{"compound": "MnTi5Se10", "space_group": "P-1", "method": "r2SCAN meta-GGA", "hull distance [meV/atom]": 3, "cohesive energy (E_coh) [eV/atom]": 4.53, "density of states at the Fermi energy [per eV per atom]": 0.36, "band value of the electronic specific heat coefficient [mJ/(mol K²)]": 13.6, "mass density [g/cc]": 5.16}
{"compound": "CaLa14Mg", "space_group": "P4/mmm", "method": "r2SCAN meta-GGA", "hull distance [meV/atom]": 17, "cohesive energy (E_coh) [eV/atom]": 3.68, "density of states at the Fermi energy [per eV per atom]": 0.85, "band value of the electronic specific heat coefficient [mJ/(mol K²)]": 32.0, "mass density [g/cc]": 5.51}
{"compound": "ordered MgIn0.5Ga2.5", "space_group": "Pbam", "method": "r2SCAN meta-GGA", "hull distance [meV/atom]": 92, "cohesive energy (E_coh) [eV/atom]": 2.53, "density of states at the Fermi energy [per eV per atom]": 0.32, "band value of the electronic specific heat coefficient [mJ/(mol K²)]": 3.04, "mass density [g/cc]": 5.61}
{"compound": "Ti2Ga5", "space_group": "P4/mbm", "method": "r2SCAN meta-GGA", "hull distance [meV/atom]": 22, "cohesive energy (E_coh) [eV/atom]": 3.78, "density of states at the Fermi energy [per eV per atom]": 0.43, "band value of the electronic specific heat coefficient [mJ/(mol K²)]": 7.07, "mass density [g/cc]": 6.41}
{"compound": "Sc4As2TeSe", "space_group": "P2/m", "method": "r2SCAN meta-GGA", "hull distance [meV/atom]": 40, "cohesive energy (E_coh) [eV/atom]": 4.95, "density of states at the Fermi energy [per eV per atom]": 0.46, "band value of the electronic specific heat coefficient [mJ/(mol K²)]": 8.64, "mass density [g/cc]": 5.11, "formation energy E_f calculated with spin–orbit coupling (SOC) [eV/atom]": -1.615}
{"compound": "Sc3MgRh2", "space_group": "P4/mmm", "method": "r2SCAN meta-GGA", "hull distance [meV/atom]": 4, "cohesive energy (E_coh) [eV/atom]": 4.84, "density of states at the Fermi energy [per eV per atom]": 0.50, "band value of the electronic specific heat coefficient [mJ/(mol K²)]": 7.08, "mass density [g/cc]": 5.36}
{"compound": "Mg4Co7Sb6", "space_group": "Im-3m", "method": "r2SCAN meta-GGA", "hull distance [meV/atom]": 190, "cohesive energy (E_coh) [eV/atom]": 3.30, "density of states at the Fermi energy [per eV per atom]": 0.24, "band value of the electronic specific heat coefficient [mJ/(mol K²)]": 9.7, "mass density [g/cc]": 7.37, "formation energy E_f calculated with spin–orbit coupling (SOC) [eV/atom]": -0.048}
{"compound": "La3Ru", "space_group": "Pnma", "method": "r2SCAN meta-GGA", "hull distance [meV/atom]": 25, "cohesive energy (E_coh) [eV/atom]": 4.77, "density of states at the Fermi energy [per eV per atom]": 1.04, "band value of the electronic specific heat coefficient [mJ/(mol K²)]": 9.80, "mass density [g/cc]": 6.90}
{"compound": "Ti8Zn2C3N3", "space_group": "P-3m1", "method": "r2SCAN meta-GGA", "hull distance [meV/atom]": 62, "cohesive energy (E_coh) [eV/atom]": 6.03, "density of states at the Fermi energy [per eV per atom]": 0.37, "band value of the electronic specific heat coefficient [mJ/(mol K²)]": 13.9, "mass density [g/cc]": 5.30}
{"compound": "PdAu5Zn8", "space_group": "I-4", "method": "r2SCAN meta-GGA", "hull distance [meV/atom]": 84, "cohesive energy (E_coh) [eV/atom]": 2.55, "density of states at the Fermi energy [per eV per atom]": 0.29, "band value of the electronic specific heat coefficient [mJ/(mol K²)]": 9.7, "mass density [g/cc]": 11.86, "formation energy E_f calculated with spin–orbit coupling (SOC) [eV/atom]": -0.194}
{"compound": "Fe5Ga3", "space_group": "Cmmm", "method": "r2SCAN meta-GGA", "hull distance [meV/atom]": 27, "cohesive energy (E_coh) [eV/atom]": 4.07, "density of states at the Fermi energy [per eV per atom]": 0.36, "band value of the electronic specific heat coefficient [mJ/(mol K²)]": 6.88, "mass density [g/cc]": 7.98}
{"compound": "SrFeSn3", "space_group": "I4mm", "method": "r2SCAN meta-GGA", "hull distance [meV/atom]": 170, "cohesive energy (E_coh) [eV/atom]": 3.44, "density of states at the Fermi energy [per eV per atom]": 0.58, "band value of the electronic specific heat coefficient [mJ/(mol K²)]": 6.80, "mass density [g/cc]": 6.42, "formation energy E_f calculated with spin–orbit coupling (SOC) [eV/atom]": -0.193}
{"compound": "FeCo3", "space_group": "P6_3/mmc", "method": "r2SCAN meta-GGA", "hull distance [meV/atom]": 169, "cohesive energy (E_coh) [eV/atom]": 4.65, "density of states at the Fermi energy [per eV per atom]": 1.17, "band value of the electronic specific heat coefficient [mJ/(mol K²)]": 11.04, "mass density [g/cc]": 8.73}
{"compound": "LaInBi3", "space_group": "P2_1/m", "method": "r2SCAN+rVV10", "hull distance [meV/atom]": 122, "cohesive energy (E_coh) [eV/atom]": 3.33, "density of states at the Fermi energy [per eV per atom]": 0.32, "band value of the electronic specific heat coefficient [mJ/(mol K²)]": 3.70, "mass density [g/cc]": 9.06, "formation energy E_f calculated with spin–orbit coupling (SOC) [eV/atom]": -0.426}
{"compound": "FeNi2InC", "space_group": "P4/mmm", "method": "r2SCAN meta-GGA", "hull distance [meV/atom]": 131, "cohesive energy (E_coh) [eV/atom]": 4.80, "density of states at the Fermi energy [per eV per atom]": 0.39, "band value of the electronic specific heat coefficient [mJ/(mol K²)]": 4.60, "mass density [g/cc]": 8.61}
{"compound": "Pu2Rh3Al", "space_group": "R-3m", "method": "r2SCAN meta-GGA", "hull distance [meV/atom]": 0.0, "cohesive energy (E_coh) [eV/atom]": 5.24, "density of states at the Fermi energy [per eV per atom]": 0.64, "band value of the electronic specific heat coefficient [mJ/(mol K²)]": 9.12, "mass density [g/cc]": 12.87, "formation energy E_f calculated with spin–orbit coupling (SOC) [eV/atom]": -0.862}